Laboratory data

As measured, La (fcc) is found to have a Sommerfeld coefficient of 11.5 mJ/(mol K²). UPt4Ge12 (Im-3, filled skutterudite) was studied experimentally, and its Sommerfeld coefficient equals 156.1 mJ/(mol K²). As measured, CeRu2Si2 (low temperature, heavy fermion state) is found to have a Sommerfeld coefficient of 355 mJ/(mol K²). UAuPt4 (F-43m, polycrystal, AuBe5 type, fit 6-13 K) was studied experimentally, and its Sommerfeld coefficient equals 259.8 mJ/(mol K²). As measured, Fe (Im-3m, α (bcc)) is found to have a Sommerfeld coefficient of 5 mJ/(mol K²). As measured, Pt (1 to 20 K) is found to have a Sommerfeld coefficient of 6.6 mJ/(mol K²). In (normal state) was studied experimentally, and its Sommerfeld coefficient equals 1.59 mJ/(mol K²). As measured, Co2Nb (Fd-3m, MgCu2 type) is found to have a Sommerfeld coefficient of 18.9 mJ/(mol K²).